formula; space group; method; S_vib at 50 K [J/(mol K)]; S_vib at 100 K [J/(mol K)]; S_vib at 200 K [J/(mol K)]; S_vib at 298 K [J/(mol K)]; S_vib at 600 K [J/(mol K)]; S_vib at 1000 K [J/(mol K)]
GdCoGa₂; Cmmm; r2SCAN meta-GGA; 17.2; 53.6; 109.6; 146.4; 214.4; 264.8